First-principles data

r2SCAN shifted to the HSE06 gap run on AcAtBi2O4 (P4/mmm) finished: calculated blueshift of the absorption onset from the bandgap = 0.52 eV, photon energy at which the direct absorption coefficient reaches 10 μm⁻¹ = 3.17 eV, direct contribution to the absorption coefficient at 589 nm = 6.0 per μm, ideal solar conversion efficiency of a 0.5 micron thick PV cell without phonon-assisted absorption = 17.8 %
r2SCAN + SOC run on CdLi2O4Si (Pmn21), free carriers (electrons) finished: Seebeck coefficient S at T = 300 K and doping concentration 1e+18 cm⁻³ = -386 μV/K, Seebeck coefficient S at T = 300 K and doping concentration 1e+19 cm⁻³ = -197 μV/K, Seebeck coefficient S at T = 300 K and doping concentration 1e+20 cm⁻³ = -61 μV/K